Computed values

We ran r²SCAN on Ba₂Pd₆SiAs (R-3m) and found that its interband ε2 (0.5 eV) is 22, its interband ε2 (0.75 eV) is 31, its interband ε2 (1 eV) is 27, its interband ε2 (1.25 eV) is 11, its interband ε2 (1.5 eV) is 16 and its interband ε2 (2 eV) is 15.